Compound; Symmetry; System; Theory; Work of adhesion to Ag(111) by r2SCAN [J/m²]; Wetting ratio with Ag(111) by r2SCAN; Energy of the interface with Ag(111) by r2SCAN [J/m²]
Be1 Ge1 N2; Pna2₁; partner: Ag(111); r²SCAN; 1.41; 0.78; 1.68